DFT results

* WTiV2O8 (Pm): r2SCAN meta-GGA volume of the unit cell (Z = 1) 125.9 Å³
* Hf3B2N2 (R-3m): r2SCAN meta-GGA conventional cell volume (hexagonal axes) 228.7 Å³, number of atoms in the cell 21, volume per atom 10.89 Å³
* SrZn<sub>3</sub>Ag<sub>2</sub> (P6/mmm): SevenNet-0 (machine-learned potential) cell volume V 123.1 Å³, number of atoms in the cell 6
* Cd<sub>2</sub>SPo (I-42d): DFT (PBEsol) conventional cell volume (Z = 4) 486.3 Å³, volume per atom 30.39 Å³
* LiSiNO (Pmmn): SCAN+rVV10 cell volume 59.40 Å³, number of formula units Z 2
* BaSr<sub>4</sub> (R-3m): r2SCAN meta-GGA conventional cell volume (hexagonal axes) 876.0 Å³, number of atoms in the cell 15
* Pd<sub>3</sub>C<sub>2</sub> (P-1): r2SCAN meta-GGA unit-cell volume (Z = 8) 524.4 Å³, volume per atom 13.11 Å³
* Pb6Zn4Se2TeS7 (Pm): PET-OMat-S (machine-learned potential) unit-cell volume (20 atoms) 529.5 Å³
* Cu<sub>2</sub>ZnSiS<sub>2</sub>Te<sub>2</sub> (C2): HSE06 hybrid DFT unit-cell volume 355.9 Å³, number of formula units Z 2
* CdMgTe<sub>2</sub> (P3m1): DFT (PBEsol) cell volume 135.5 Å³, number of formula units Z 1
* ZnSb<sub>2</sub> (P-3m1): TM volume of the unit cell 70.38 Å³, number of formula units Z 1
* La<sub>2</sub>Re<sub>2</sub>O<sub>7</sub> (Cmc2<sub>1</sub>): HSE06 hybrid DFT unit cell volume (44 atoms) 590.9 Å³
* TaCoHg2O6 (R-3): r2SCAN meta-GGA unit cell volume (hexagonal axes, 30 atoms) 335.7 Å³
* Ru<sub>2</sub>Ga<sub>3</sub> (I4/mmm): HSE06 hybrid DFT unit cell volume (10 atoms) 137.4 Å³
* MoCl<sub>6</sub> (P-31m): PET-OMat-S+D3(BJ) (machine-learned potential) unit cell volume (Z = 1) 175.6 Å³, volume per atom 25.08 Å³
* Au<sub>5</sub>CuSn<sub>6</sub> (P-3m1): DFT (PBE) conventional cell volume 276.6 Å³, number of atoms in the cell 12